Computed values

crystal & space group & method & volume of the conventional unit cell (18 atoms) [Å³] \\
\hline
tetragonal Y$_{2}$Sc$_{6}$O & I4/mmm, #139 & DFT-r2SCAN & 428.8 \\